Calculated properties

At the r2SCAN meta-GGA level, Zr5MnAs3 [P63/mcm] shows a mean spins with what they induce (Mn) of 1.9 μB.
According to PET-OMAD-S (machine-learned potential), Al1 As1 Ga2 P2 [Cm] (ε_[100] = +1.6%, uniaxial) has a volume of 21.2 Å³/atom.
At the r2SCAN shifted to the HSE06 gap level, Ge1 K2 O4 Pb1 [Pmn21] shows a refractive index at long wavelengths of 1.82, an electronic permittivity of 3.32, a refractive index at 589 nm of 1.87, a birefringence at long wavelengths of 0.054, a birefringence at 589 nm of 0.069 and a Abbe number of 23.
At the HSE06 + spin-orbit coupling level, electrons in Cd(H2PO3)2·H2O [P-1] shows a highest power factor over relaxation time (300 K) of 9.7 ×10¹⁰ W/(m K² s), a highest power factor over relaxation time (600 K) of 18 ×10¹⁰ W/(m K² s) and a highest power factor over relaxation time (900 K) of 24 ×10¹⁰ W/(m K² s).